DFT results

CsAlThS4 (#11)
functional: r2SCAN+rVV10
5p-projected electron count per Cs site in the occupied bands: 6.0
centre of gravity of the occupied Cs 5p states with respect to the top of the valence band: -7.50 eV
3p-projected electron count per Al site in the occupied bands: 1.6
6d-projected electron count per Th site in the occupied bands: 2.2
5f-projected electron count per Th site in the occupied bands: 0.6
centre of gravity of the occupied Th 5f states with respect to the top of the valence band: -1.48 eV

amorphous Al0.9Sn0.1O0.94N0.4 on GaN
functional: r²SCAN
remark: a learned potential made the glass
volumetric mass density of the gate dielectric: 3.39 g/cm³
optical permittivity of the dielectric: 3.38

amorphous tin aluminum indium oxide (Sn0.75Al0.17In0.08O1.875)
functional: r2SCAN+rVV10
remark: a learned potential made the glass
material density: 6.14 g/cm³

wolframite-type ScTaO4(011) surface, top layer O, then Sc, from the bulk band edges
functional: HSE06
surface IP: 7.14 eV

amorphous Cu59Zr41
functional: r²SCAN
remark: a learned potential made the glass
constant-volume specific heat (harmonic approximation, 100 K): 0.230 J g⁻¹ K⁻¹
constant-volume specific heat (harmonic approximation, 150 K): 0.279 J g⁻¹ K⁻¹
constant-volume specific heat (harmonic approximation, 200 K): 0.300 J g⁻¹ K⁻¹
constant-volume specific heat (harmonic approximation, 250 K): 0.311 J g⁻¹ K⁻¹
constant-volume specific heat (harmonic approximation, 300 K): 0.318 J g⁻¹ K⁻¹
constant-volume specific heat (harmonic approximation, 400 K): 0.324 J g⁻¹ K⁻¹

C4H4ILiO5 (P21/c)
functional: r2SCAN+rVV10
hole eff. mass (a direction): 1.3 m_0
hole effective mass along the b axis: 5.8 m_0

Sc2AgSi3 (#69)
functional: r²SCAN
real dielectric function ε_1(633 nm): 3.5
imaginary permittivity ε″ at 633 nm: 22

CaAu2Ge (Cmcm)
functional: r²SCAN
calcium 3d density of states at the Fermi energy per eV per calcium atom: 0.29
gold 5d density of states at the Fermi energy per eV per gold atom: 0.090
germanium 4s density of states at the Fermi energy per eV per germanium atom: 0.039
germanium 4p density of states at the Fermi energy per eV per germanium atom: 0.47

ordered In0.5Ga0.5Sb (#122)
functional: r²SCAN
formation energy per atom: -0.23 eV/atom

CsMn(CN)3 (#225), 600 K
functional: r²SCAN
50% thermal conductivity accumulation frequency at 100 nm grain size: 120 cm^-1

AlP (#136), biaxially strained by +3% in the (100) plane
functional: r2SCAN+D3(BJ)-ATM
softest optical mode frequency at q = 0 (negative if unstable): 60.71 cm^-1
mean high-frequency relative permittivity: 7.252
polarization-averaged long-wavelength refractive index: 2.693
experiment: unstrained AlP (F-43m): electronic permittivity = 7.56; unstrained AlP (zincblende, F-43m): refractive index = 3 (300 K)

monoclinic BaSi2O5
functional: r²SCAN
bulk elastic modulus: 56 GPa

amorphous Zn63In24Ga13 oxide
functional: r2SCAN+rVV10
remark: a learned potential made the glass; this method failed its lab check; its conductivities tend to be low
Allen–Feldman (AF) thermal conductivity at T = 300 K: 0.763 W/mK
thermal diffusivity κ/(ρc) at 300 K: 0.289 mm²/s

Cu2MgSiS4 (#31), Cu-site Er
functional: r2SCAN with HSE06 band edges
ZPL (h⁺ capture at q = 0): 1.56 eV
E_rel (h⁺ capture at q = 0): 0.69 eV
mean energy of the phonons coupled to hole capture by a centre of charge 0: 26 meV
classical hole capture barrier (q = 0): 0.28 eV
luminescence peak if a centre of charge 0 captures a hole radiatively: 0.88 eV
full width at half maximum of the emission band at 300 K for hole capture at charge 0: 0.46 eV

Rb2InGe4As7 (Cm)
functional: HSE06
calculated bandgap: 0.06 eV

Fe3Co4Ge2 (#164)
functional: r²SCAN
mean atomic volume: 11.6 Å^3/atom

rutile FeF2 (P42/mnm)
functional: revPBE+D3
remark: D3 may have made this false
lattice constant a: 4.710 Å
c: 3.369 Å
experiment: a = 4.679, c = 3.304 Å (rutile)

Sc2Ni3Si5 (#72)
functional: r²SCAN
bulk elastic modulus: 153 GPa

CuZn3O(PO4)2 (#12)
functional: r²SCAN
2p-projected electron count per O site in the occupied bands: 5.2
centre of gravity of the occupied O 2p states with respect to the top of the valence band: -3.71 eV

Cu2BeSnTe4 (I-4)
functional: r2SCAN+rVV10
shortest Be–Te distance: 2.46 Å
shortest Cu–Te distance: 2.56 Å
shortest Sn–Te distance: 2.78 Å

Fe5Pt (Cmmm)
functional: r²SCAN
spontaneous magnetization: 2.27 T
spin polarization at the Fermi level: -42 %

Ra2AuP (#225), temperature: 600, bands: hse06, carriers: electrons, doping: 19
functional: derived from AMSET without the carriers' screening of phonons (r2SCAN's bands fitted to HSE06's, with spin-orbit coupling), and from the phonons' Boltzmann equation (r2SCAN+rVV10)
n-type zT_max at 600 K with κ_lat extrapolated from 300 K: 1.83

SrRhO3 (#63)
functional: r²SCAN
elastic tensor component C11: 355 GPa
elastic tensor component C12: 94.7 GPa
elastic tensor component C13: 77.5 GPa
elastic tensor component C22: 215 GPa
elastic tensor component C23: 133 GPa
elastic tensor component C33: 334 GPa

HfTaB2 (#38)
functional: rev-vdW-DF2
density of electronic states g(E) within roughly 0.2 eV on either side of the Fermi level: 0.311 states/eV per atom
average v_F: 5.701 10⁵ m/s